Task: estimate the r²SCAN result for the V-Mn-Al compound VMnAl [I4mm].
Answer: absorptive part of the interband relative permittivity at 3 eV 19 and absorptive part of the interband relative permittivity at 5 eV 8.5

Q: What does HSE give for LiCrBr4 (lithium chromium bromide) [P2/m]?
A: The calculated single-layer band gap is 2.40 eV.

Q: What does r²SCAN+U give for KMo2O2(PO4)(P2O7) [C2/c]?
A: The magnetic moment per atom is 0.11 Bohr magnetons per atom.

Task: estimate the GGA-PBEsol result for Ta2NbSi6 (tantalum niobium silicide) [C222].
Answer: Debye temperature derived from elastic moduli 583.8 K

Q: What does r²SCAN with HSE06 band edges give for Si vacancy in Si2ON2 [Cmc21] (remark: further charges may be stable)?
A: The (+/0) defect level above the top of the valence band is 1.20 eV, the (+/0) defect level below the bottom of the conduction band is 5.40 eV, the (0/2−) defect level above the top of the valence band is 2.62 eV, the (0/2−) defect level below the bottom of the conduction band is 3.99 eV, the (2−/3−) defect level above the top of the valence band is 4.14 eV and the (2−/3−) defect level below the bottom of the conduction band is 2.46 eV.

Task: estimate the r²SCAN+rVV10 result for Ta2OCl8 [C2/m].
Answer: formation energy per atom -1.77 eV atom⁻¹

Q: What does r²SCAN+SOC give for electrons in the conduction band of K4ZnAs2 (potassium zinc arsenide) [R-3m]?
A: The Seebeck coefficient (1e+18 cm⁻³ doping, 600 K) is -417 μV K⁻¹, the Seebeck coefficient (1e+19 cm⁻³ doping, 600 K) is -226 μV K⁻¹ and the Seebeck coefficient (1e+20 cm⁻³ doping, 600 K) is -78 μV K⁻¹.

Task: estimate the HSE result for Al-site Zr (ZrAl) in amorphous Al50N50 (remark: this method failed its lab check in oxides; a learned potential made the glass; the carrier often lies away from the defect).
Answer: site-to-site standard deviation of the ε(+1/-1) transition level relative to the valence band maximum 0.27 eV